Ga2Co2La7 in Cmmm, #65 was studied in r²SCAN, where its resistivity × MFP, worst axis equals 28.2 ×10⁻¹⁶ Ω m². CrScSr3O6 in R-3c, #167 was studied in r2SCAN+U, where its calculated Eg (direct) equals 3.36 eV and its calculated band gap with SOC equals 3.29 eV.